With DFT (r2SCAN), we obtain for ZrGeTe in P4/nmm a mean interband ε″ (800–2500 nm) of 10.
Calculations on TbAg2Si2 in I4/mmm with DFT (r2SCAN) yield a mean interband ε″ (800–2500 nm) of 27.
Calculations on Ti6CTe in R-3m with DFT (r2SCAN) yield a mean interband ε″ (800–2500 nm) of 33.
Calculations on ZrZn2Ge2 in Cmcm with DFT (r2SCAN) yield a mean interband ε″ (800–2500 nm) of 42.
With DFT (r2SCAN), we obtain for RhGa5 in I4/mcm a mean interband ε″ (800–2500 nm) of 34.
Calculations on LaAg2GeSi in I4mm with DFT (r2SCAN) yield a mean interband ε″ (800–2500 nm) of 25.
With DFT (r2SCAN), we obtain for Sc4Rh2PdAu in R-3m a mean interband ε″ (800–2500 nm) of 16.
With DFT (r2SCAN), we obtain for Rh2NbIn in I4/mmm a mean interband ε″ (800–2500 nm) of 28.
Calculations on YAg2Al3 in P6/mmm with DFT (r2SCAN) yield a mean interband ε″ (800–2500 nm) of 23.
With DFT (r2SCAN), we obtain for Ni2RuIr in I-4m2 a mean interband ε″ (800–2500 nm) of 68.
Calculations on Zr5CAs3 in P63/mcm with DFT (r2SCAN) yield a mean interband ε″ (800–2500 nm) of 37.
Calculations on ScZrS3 in P21/m with DFT (r2SCAN) yield a mean interband ε″ (800–2500 nm) of 9.0.